Calculated properties

Within r2SCAN, Ti2OsPdSb2 (space group I-42d, No. 122) is found to have an E_above_hull of 0.0 meV/atom, a cohesive energy per atom of 5.10 eV/atom, a volumetric mass density of 9.03 g/cc and a formation enthalpy with spin-orbit coupling of -0.640 eV/atom.
Within PBEsol+DMFT, Ni3P2 (space group P-4m2, No. 115) (ε_[100] = +2%, uniaxial) is found to have a computed band-gap energy of 0.00 eV.
The (111) surface of CuMnVO4 (space group Cmcm) (ending in half a plane of Mn over O, from the bulk band edges) was studied in HSE06, where its E_vac − E_VBM equals 6.21 eV.
Ba3As2S8 (space group P-3m1) was studied in r2SCAN+rVV10, where its E_above_hull equals 16 meV/atom, its cohesive energy per atom equals 4.19 eV/atom and its volumetric mass density equals 3.95 g/cc.
C14H14B2N2NiO8S4 (space group P-1, No. 2) was studied in r2SCAN + spin-orbit coupling, where its valence-band spin-splitting energy equals 0.00 meV, its linear-in-k valence-band spin-splitting parameter equals 0.00 eV Å, its spin-splitting energy ΔE (CB) equals 0.00 meV and its conduction-band spin-splitting coefficient α equals 0.00 eV Å.
Cu(CO3)(OH) (space group P6_3/m, No. 176) was studied in r2SCAN+rVV10, where its ΔH_f equals -1.00 eV/atom.
Within r2SCAN, BaAgW2O8 (space group P-1, No. 2) is found to have an EFG V_zz (Ag) of -3.39 ×10²¹ V/m², an Ag quadrupolar asymmetry parameter η_Q of 0.53, an EFG V_zz (Ba) of -13.3 ×10²¹ V/m², a Ba quadrupolar asymmetry parameter η_Q of 0.80, a Ba NQCC (absolute value) of 76.2 MHz and a highest nuclear quadrupole resonance frequency of barium of 42.0 MHz.
Mo2InGaO8 (space group C2, No. 5) was studied in PBEsol+DMFT, where its maximum long-time d-shell magnetic moment in the paramagnetic phase equals 0.815 μB and its maximum equal-time d-shell moment equals 1.639 μB.
Within r2SCAN, Cs4SrPb3F12 (space group Im-3m, No. 229) is found to have a Pb quadrupolar asymmetry parameter η_Q of 0.00.
Within r2SCAN, SrYMg2Au4 (space group R-3m, No. 166) is found to have a Bader volume averaged over Sr sites of 19.8 Å3, a Bader volume averaged over Y sites of 15.4 Å3, a Bader volume averaged over Mg sites of 7.1 Å3 and a Bader volume averaged over Au sites of 33.2 Å3.
Within r2SCAN+rVV10, Ba5SrTe6 (space group C2/m, No. 12) is found to have a ΔH_f of -2.10 eV/atom.
Within MS0, SrBi2S4 (space group R3m, No. 160) (R3m-ordered, unlike-pair fraction 10%) (remark: doubtful: it includes the strain energy of another functional's geometry) is found to have an E − E(R-3m order, 40% unlike pairs) of 128.1 meV/atom.
Cu2O (space group I4_1/amd, No. 141) was studied in r2SCAN, where its mass-specific isochoric heat capacity at 298 K equals 0.448 J g⁻¹ K⁻¹.
Ti2MoGe2 (space group P4/mbm, No. 127) was studied in r2SCAN, where its volume-normalized absorption cross section of a small nanosphere in water (400–700 nm) equals 12 μm²/μm³ and its volume-normalized absorption cross section of a small nanosphere in water (700–1350 nm) equals 5.1 μm²/μm³.
Ag5Si2Te7 (space group C2) was studied in r2SCAN+rVV10, where its EFG V_zz (Si) equals 1.93 ×10²¹ V/m² and its Si quadrupolar asymmetry parameter η_Q equals 0.09.
Within r2SCAN, Ga3Al5 (space group Cmmm, No. 65) is found to have a worst-axis ρ_0λ of 5.86 ×10⁻¹⁶ Ω m².